Calculated properties

formula & symmetry & theory & E$_{form}$ [eV atom⁻¹] \\
\hline
Al$_6$MgRu$_5$ & Immm & DFT (r2SCAN) & -0.7 \\